{"formula": "BaSbO2Cl", "sg": "Cmcm", "xc": "r2SCAN+D3(BJ)-ATM", "volume of the unit cell [Å³]": 414.7, "number of formula units Z": 4}